First-principles data

EuCd₂ [Imma, no. 74] by r2SCAN -> volume of the unit cell (12 atoms) 328.3 Å³, volume per atom 27.36 Å³